| Crystal | Space group | Theory | Theoretical band gap [eV] |
|---|---|---|---|
| LiNO3 | #167 | HSE06 | 5.23 |